1. BiNiO₃ (bismuth nickel oxide) (P-1, No. 2): r²SCAN+U and PBEsol+U ω_LO,max 576 cm^-1
2. Co₂AgAl (P3m1, No. 156), [1-100] axis strained by +2%, remaining dimensions unchanged: PBEsol+DMFT calculated VBM–CBM gap 0.00 eV